| Crystal | Space group | Functional | Reflectance (450 nm) [%] | Reflectance (550 nm) [%] | Reflectance (633 nm) [%] | Reflectance (650 nm) [%] |
|---|---|---|---|---|---|---|
| Cu2Au8Sn | C2/m | r2SCAN | 57 | 63 | 75 | 76 |